Q: What does DFT (r2SCAN) give for KMgN in Cmce?
A: The cell volume V is 478.8 Å³, the number of formula units Z is 8 and the volume per atom is 19.95 Å³.

Q: What does MACE-MPA-0+D3(BJ) (machine-learned potential) give for CrBr$_{2}$ in C2/m (remark: not the ground state)?
A: The unit-cell volume (6 atoms) is 156.9 Å³.